Simulation summary

| Compound | Symmetry | Functional | Formation energy [eV/atom] | observed |
|---|---|---|---|---|
| IrSbTe | P213 | DFT (r2SCAN) | -0.5 | - |
| alpha-lithium aluminum oxide | R-3m, no. 166 | DFT (r2SCAN) | -3.0 | LiAlO2 (phase not stated): formation enthalpy -284.5 kcal/mol |